Calculated properties

According to r2SCAN, Ta14Pt (space group P42/mnm) has an average Bader volume per Ta atom of 17.8 Å3 and an average Bader volume per Pt atom of 22.6 Å3.
According to r²SCAN+rVV10, MgSc2WTe6 (space group P1) has a density ρ of 6.14 g/cm3, an E_hull (compound itself excluded from the hull) of 47 meV per atom, a cohesive energy of 4.28 eV/atom and an electronic DOS g(E_F) of 0.14 per eV per atom.
According to r2SCAN, VSi2C3 (space group Cmc21) (Cmc21 configuration, 44% heteroatomic pairs) has a magnetic moment of 0.17 μ_B/atom.
At the PBEsol level, CaZnGeSe4 (space group I-4) shows an average electron effective mass of 0.31 m_0.
According to r2SCAN, Np2Pt2In (space group P4/mbm) has an average Bader volume per Np atom of 20.8 Å3, an average Bader volume per Pt atom of 24.5 Å3 and an average Bader volume per In atom of 24.4 Å3.
According to SevenNet-l3i5 (machine-learned potential), Zr4CuSe4S4 (space group F-43m) has a Hill shear modulus of 24.36 GPa, an E_Hill of 64.24 GPa, a second-order elastic constant C11 of 86.58 GPa, a second-order elastic constant C12 of 45.17 GPa, a second-order elastic constant C44 of 27.15 GPa and a Poisson's ratio (Hill) of 0.318.
According to r2SCAN, ordered AlP0.6As0.2Sb0.2 (space group R3m) has an atomic volume of 22.6 A^3/atom.
According to r²SCAN shifted to the HSE06 gap, K2BaZn2O4 (space group C2/m) has a refractive index at 589 nm in a direction 14° from the a axis of 1.77, a refractive index n along [010] at λ = 589 nm of 1.82 and a refractive index at 589 nm at 54° to the c axis of 1.88.
At the HSEsol level, ZrCoSi2 (space group R-3m) shows a minimum optical phonon frequency ω_min at the Γ point (imaginary modes negative) of 198.3 cm-1.
At the r²SCAN+rVV10 level, amorphous SiBOx (Si:B = 56:44) (remark: a learned potential made the glass; the cells have voids) shows an average B Born effective charge Z* of 2.23 e, an average O Born effective charge Z* of -1.58 e and an average Si Born effective charge Z* of 3.25 e.
According to r2SCAN, amorphous Fe–Nb–B (59 at.% Fe, 14 at.% Nb and 27 at.% B) (remark: a learned potential made the glass) has a density ρ of 7.46 g/cm3.
At the HSE06+D3 level, Sn11WS24 (space group R-3) shows a density ρ of 4.82 g/cm3.
According to r²SCAN+rVV10, orthorhombic AlInN2(010) [wurtzite (10-10)] on top of cubic gallium phosphide (100), coincidence cell 2 has a work of separation of 1.95 J m-2, a shortest interfacial contact distance of 1.90 Å and an interfacial dipole of -0.198 eV.
According to r2SCAN, MgHfRhPd (space group F-43m) has a formation enthalpy of -0.78 eV/atom.
According to r²SCAN+rVV10, B2 NdZn(110) on top of columbite-type magnesium niobate (010) (remark: this method failed a lab check: work of separation) has a work of separation of 1.90 J m-2.
According to r²SCAN with HSE06 band edges, Ba-site K in Ba3MgNb2O9 (space group P-3m1) (Wyckoff position 2d (1/3, 2/3, 0.33), most favorable growth conditions for the defect) has a defect formation energy of the +1 charge state for E_F at the valence band edge of 1.26 eV and a defect formation energy of the -1 charge state for E_F at the valence band edge of 1.99 eV.
At the r²SCAN+rVV10 level, MnAl2Te4 (space group I-4) shows a one-dimensional rms displacement of Mn atoms at 298 K of 0.128 Å, a one-dimensional rms displacement of Al atoms at 298 K of 0.117 Å and a one-dimensional rms displacement of Te atoms at 298 K of 0.117 Å.
According to SG4, rocksalt YN (+2.4% shear, axes [001] and [110]) has a minimum optical phonon frequency ω_min at the Γ point (imaginary modes negative) of 185.2 cm-1.
According to HSE06, pseudobrookite CoTi2O5 (temperature: 300) has a four-phonon scattering rate normalized to the total rate for heat-carrying phonons at 300 K (BTE at the HSE06 level) of 8.7 % and a HSE06 BTE mean free path Λ_50 at 50% thermal conductivity accumulation at 300 K of 57.8 nm.
At the r2SCAN level, ZnGeO3 (space group C2/c) shows an E above hull of 35 meV per atom, a cohesive energy of 4.51 eV/atom and a density ρ of 5.53 g/cm3.
According to r2SCAN, CuAgSn (space group F-43m) has an atomic volume of 19.1 A^3/atom.
At the r2SCAN level, Co3S4 (space group Fd-3m) shows a pressure dependence ∂ν_i/∂P of the highest-frequency vibration of 2.9 cm-1/GPa, a mode Grüneisen parameter γ(ω_max) of 0.80, a lowest mode Grüneisen parameter γ_i, excluding modes below 50 cm-1 of -0.2 and an elastic bulk modulus of 107 GPa.
According to r2SCAN, La2Ru2Al3 (space group C2/m) has a Ru–Al nearest-neighbor distance of 2.55 Å and a La–Ru nearest-neighbor distance of 2.88 Å.
According to HSE06, Na2MnIn2O6 (space group C2/m) has a calculated lowest direct bandgap of 3.77 eV.
At the HSE06+SOC level, electron transport in rutile MgF2 (space group P42/mnm) shows a thermopower at 300 K for a doping level of 1e+18 cm⁻³ of -413 μV/K, a thermopower at 300 K for a doping level of 1e+19 cm⁻³ of -221 μV/K and a thermopower at 300 K for a doping level of 1e+20 cm⁻³ of -72 μV/K.
According to r2SCAN, BaRhBN (space group P4/nmm) has an optical dielectric constant (real part, 633 nm) of 4.0 and an ε″(633 nm) of 7.5.
At the HSE06 level, the (11-20) facet of KMnSbI6 (space group P312) (t_film = 15.1 Å) shows a CBM depth below vacuum of 3.58 eV.
At the r2SCAN level, Sc3P2S (space group Immm) shows a plasma energy ħω_p (r2SCAN) of 4.43 eV, a r2SCAN resistivity of a square wire of width 8 nm at 300 K of 26.8 μΩ-cm, a phonon-limited resistivity at 77 K from the Ziman formula (r2SCAN) of 1.08 μΩ-cm, a τ_Drude (300 K, r2SCAN) of 17.9 fs, a phonon-limited TCR at 300 K of 0.409 % per K and a resistivity ratio of the least conductive to the most conductive direction at the r2SCAN level of 1.07.
At the r²SCAN+rVV10 level, RbTlIn2Cl4 (space group P2/m) shows a formation enthalpy of -1.32 eV/atom.
According to r²SCAN+U, Sr3Fe2VO9 (space group P-3m1) has an electronic density of states at the Fermi level N(E_F) of 0.081 per eV per atom.
At the r²SCAN+U level, Mn3TiO6 (space group P1) shows a bulk modulus B of 137 GPa.
At the PBEsol level, Pd2AgGa (space group I4/mmm) shows a minimum optical phonon frequency ω_min at the Γ point (imaginary modes negative) of 123.1 cm-1.